DFT results

PET-OMat-S (machine-learned potential) run on HfZr2CN2 (space group P-3m1) finished: cell volume (Z = 1) = 74.00 Å³
r2SCAN meta-GGA run on SnPt6Ba2Sb (space group C2/m) finished: cell volume = 481.4 Å³, number of atoms in the cell = 20
MACE-MPA-0 (machine-learned potential) run on PrCdMg2 (space group Fm-3m) finished: cell volume (Z = 4) = 385.5 Å³
HSE06+D3 run on BeCuAgSiTe4 (space group Pc) finished: cell volume (Z = 2) = 403.0 Å³, volume per atom = 25.19 Å³
MACE-MPA-0+D3(BJ) (machine-learned potential) run on Sn2ZrHfPb4O12 (space group Amm2) finished: cell volume = 570.9 Å³, number of formula units Z = 2
revPBE+D3 run on Ni2B (space group I4/mcm) finished: cell volume (Z = 4) = 100.9 Å³, volume per atom = 8.410 Å³
r²SCAN+rVV10 run on CsCuCdSb4 (space group I-4m2) finished: cell volume = 469.4 Å³, number of formula units Z = 2, volume per atom = 33.53 Å³
SevenNet-0 (machine-learned potential) run on zirconium silicate (space group P63mc) finished: cell volume (Z = 2) = 287.9 Å³